According to r2SCAN+rVV10, a Nb3Si2(110)/CaO(100) junction, lattice match 2 (remark: this method failed a lab check: work of separation) has a work of separation of 1.35 J/m².

According to r2SCAN+rVV10, an Au(110)/La4O4Se3(110) junction (remark: this method failed a lab check: work of separation) has a work of separation of 1.20 J/m².

According to r2SCAN+rVV10, Fm-3m LiF(100) on I4/mmm CaO2(001) has a work of separation of 0.334 J/m², a shortest distance across of 2.53 Å and an interface dipole of -0.202 eV.

At the r2SCAN+rVV10 level, a ScN(100)/Sc2Si2O7(010) junction shows a work of separation of 1.52 J/m², a shortest distance across of 2.13 Å and an interface dipole of 0.226 eV.

According to r2SCAN+rVV10, a TiAl(110)/bcc W(110) junction, lattice match 4 has a work of separation of 4.49 J/m², a shortest distance across of 2.59 Å and a contact potential of -0.796 eV.

According to r2SCAN+rVV10, a MoSi2(110)/LaRu2(111) junction has a work of separation of 3.09 J/m², a shortest distance across of 2.33 Å and a contact potential of 1.43 eV.

At the r2SCAN+rVV10 level, a GaSe(0001) (P6_3/mmc)/Ge4As2Te7(0001) junction shows a work of separation of 0.235 J/m², a shortest distance across of 3.73 Å and an interface dipole of -0.0332 eV.

According to r2SCAN+rVV10, a Zr3O(11-23)/GaSb(100) junction (remark: this method failed a lab check: work of separation) has a work of separation of 2.55 J/m².